Computed values

compound, space group, case, method, Gd Mössbauer isomer shift with respect to a source in SmPd3 [mm/s], electric quadrupole interaction parameter eQV_zz for gadolinium [mm/s], electric field gradient Vzz at Gd [×10²¹ V/m²], η of the EFG at Gd
LaGdCu2O2Se2, "P4mm, #99", 155Gd Mössbauer effect, r²SCAN, 0.55, 7.30, 16.6, 0.00